First-principles data

Compound, Space group, Method, Result
monoclinic SnN2I2, C2/m, r2SCAN+rVV10, effective mass of electrons in the layer plane 0.29 m_e; density of states effective mass for electrons 0.88 m_e; electron effective density of states (Nc) at 300 K 2.1e+19 cm⁻³; energy difference between the first and second conduction bands 0.61 eV; effective mass (holes) 1.7 m_e; intralayer hole effective mass 1.1 m_e
Hg3VO2F6, C2/m, r2SCAN+U+rVV10, effective mass of electrons in the layer plane 0.41 m_e; density of states effective mass for electrons 0.42 m_e; electron effective density of states (Nc) at 300 K 6.8e+18 cm⁻³; energy offset of the next same-spin conduction band 0.52 eV; spin splitting between the conduction band edges 0.03 eV; effective mass (holes) 9.5 m_e